Simulation summary

With revPBE+D3, we obtain for rock-salt VO a spin moment of V of 1.67 μB.